Computed values

ZrSnSe₄ [Pmn2₁] by r2SCAN+rVV10 => volume of the conventional unit cell 316.2 Å³, number of atoms in the cell 12, volume per atom 26.35 Å³
BaCoTeO₆ [P312] by r2SCAN+U => volume of the unit cell 129.6 Å³, number of atoms in the cell 9, volume per atom 14.40 Å³
CaRh₃Ga₂ [P6/mmm] by rev-vdW-DF2 => unit cell volume (Z = 1) 103.1 Å³, volume per atom 17.18 Å³
Ga₂GeSb [Cm] by r2SCAN+rVV10 => conventional cell volume (32 atoms) 806.1 Å³, volume per atom 25.19 Å³
Se2Br [Pnma] by r2SCAN+rVV10 => cell volume (Z = 8) 645.8 Å³
ZrWC₂ [Pmm2] by r²SCAN => unit cell volume 47.55 Å³, number of atoms in the cell 4, volume per atom 11.89 Å³
Tl₃SeF [P2₁/m] by GGA-PBEsol => unit-cell volume (Z = 2) 270.7 Å³
Cr2SiO4 [Fddd] by r²SCAN => unit cell volume 609.8 Å³, number of atoms in the cell 56